LiCaIr (Pnma) by r²SCAN -> cell volume 226.3 Å³, number of atoms in the cell 12
SnSSe (P3̄m1) by DFT-LDA -> cell volume (6 atoms) 138.1 Å³
CaZn₁₆Be₁₅Se₃₂ (I4̄) by B3LYP -> cell volume (128 atoms) 2707 Å³
PtVO₄ (Cmmm) by r²SCAN+U -> cell volume 124.2 Å³, number of atoms in the cell 12
ScHfAg₄ (P4/mmm) by AM05 -> cell volume (Z = 1) 107.5 Å³
AgSn₂Sb (R3̄m) by PET-OMat-S (machine-learned potential) -> cell volume (hexagonal axes) 323.9 Å³, number of formula units Z 3
LiMnSbTe3 (Cm) by r²SCAN+rVV10 -> cell volume 324.6 Å³, number of atoms in the cell 12
Pb₂Ge₃C (P3m1) by GGA-PBEsol -> cell volume 144.8 Å³, number of formula units Z 1